DFT results

## GeSiC in P3m1, trigonal, at p = 12 GPa
GFN1-xTB (tight binding) results
density of states within about 0.2 eV of the Fermi energy: 0.235 states/eV per atom